DFT results

- Ti7C4Bi3 in Immm: r2SCAN+rVV10 (remark: the magnetic order is undecided) magnetic moment per formula unit 1.04 μB
- CrVO3(PO4) in P1: r2SCAN+U net magnetic moment 2.0 μB per formula unit
- Nd3Se4 in I-43d: r2SCAN+rVV10 (remark: 4f moments left out) magnetic moment 0.00 μB/formula unit
- BaLaFe7 in R-3m: DFT (PBE) magnetic moment 15.97 μB/formula unit
- Hg9Te8 in P3m1: DFT (r2SCAN) total spin moment per formula unit 0.00 μB
- ThPuBr5 in P21/m: r2SCAN+rVV10 magnetic moment 0.00 μB per formula unit
- Ni4Co2AuIn3 in Pm: DFT (PBEsol) (remark: another spin order may be lower) net moment per formula unit 4.03 μB
- PuGa3 in P63/mmc: DFT (r2SCAN) net magnetic moment 0.00 μB/formula unit
- TlCr2OsO8 in Cmmm: r2SCAN+U net moment per formula unit 0.00 μB
- NiFe in Pmmn: DFT (r2SCAN) total magnetic moment per formula unit 3.42 μB
- Lu3PdAl3Ge2 in P-62m: r2SCAN+rVV10 magnetic moment per formula unit 0.00 μB
- K2VBr6 in C2/m: vdW-DF2 net moment 1.00 μB/formula unit
- Si7N8 in Imm2: DFT (r2SCAN) net magnetic moment 0.00 μB per formula unit
- BaOsIrB2 in Cccm: DFT (r2SCAN) total magnetic moment 0.00 μB/formula unit
- Mn4CoRh7Al4 in P-43m: DFT (r2SCAN) (remark: another spin order may be lower) net magnetic moment 16.94 μB/formula unit
- Mn2CoNi3 in Cmmm: PBEsol+SOC (remark: another spin order may be lower) magnetic moment per formula unit 8.12 μB
- half-Heusler titanium nickel tin: hybrid DFT (HSE06) total spin moment 0.00 μB per formula unit
- Sc5Pb3 in P63/mcm: RPBE total magnetic moment per formula unit 0.00 μB
- Pt2Co4NiIr3Al10 in Cm: DFT (r2SCAN) (remark: another spin order may be lower) magnetic moment 4.55 μB per formula unit
- Ru2CoCuAl2 in Cmmm: DFT (PBE) (remark: another spin order may be lower) net moment per formula unit 1.53 μB
- LiEu2YS4 in Pnma: DFT (r2SCAN) (remark: the magnetic order is undecided) magnetic moment per formula unit 14.0 μB
- LiYSiO4 in P21/c: DFT (r2SCAN) magnetic moment 0.00 μB per formula unit
- Li4ScF7 in F-43m: DFT (r2SCAN) total spin moment per formula unit 0.00 μB
- HoCo3B2 in P6/mmm: HISS (remark: other calculations of this phase find no net moment) net magnetic moment 4.95 μB per formula unit